Computed values

We ran DFT-r2SCAN on Pd$_{15}$PtSn$_4$ (P4/mmm, #123) and found that its energy above the hull (EAH) is 14 meV/atom, its cohesive energy per atom is 4.41 eV atom⁻¹, its density of states at the Fermi energy is 0.36 per eV per atom, its γ$_{bare}$ is 17.0 mJ/(mol K²), its density is 11.91 g/cm3 and its ΔH$_f$ (incl. SOC) is -0.393 eV atom⁻¹.